First-principles data

formula  space group  functional  result
Ca2AgBiS4  P2/m  DFT-PBEsol  unit cell volume (Z = 1) 177.3 Å³; volume per atom 22.16 Å³
K3OI  Pm-3m, cubic  DFT-r2SCAN  unit cell volume (5 atoms) 148.6 Å³
ordered Hf0.5Ti0.5Au  P4mm, tetragonal  DFT-r2SCAN  unit cell volume (4 atoms) 72.27 Å³; volume per atom 18.07 Å³
CsK2Tl3I6  Cm, monoclinic  DFT-PBEsol  unit cell volume (Z = 2) 1058 Å³
hexagonal close-packed palladium  -  DFT-PBEsol  unit cell volume (2 atoms) 29.36 Å³
BaCuSeF  P4/nmm, tetragonal  DFT-r2SCAN  unit cell volume (Z = 2) 163.4 Å³; volume per atom 20.43 Å³
Ba2SbBSe5  P-1, triclinic  r2SCAN+rVV10  unit cell volume (Z = 2) 558.2 Å³
molybdenum (Mo)  R-3m, rhombohedral  PET-OMAD-S (machine-learned potential)  unit cell volume (hexagonal axes) 140.3 Å³; number of atoms in the cell 9
niobium monophosphide (NbP)  P-6m2, hexagonal  DFT-PBEsol  unit cell volume (Z = 1) 31.13 Å³
Tl3CuNb2Se12  P21/c  DFT-r2SCAN  unit cell volume 1998 Å³; number of atoms in the cell 72; volume per atom 27.75 Å³
Ca2PdGe3  P6/mmm, hexagonal  DFT-r2SCAN  unit cell volume 262.2 Å³; number of atoms in the cell 12; volume per atom 21.85 Å³
Hf2Rh4Pd2B  I4/mmm, tetragonal  DFT-r2SCAN  unit cell volume (18 atoms) 259.4 Å³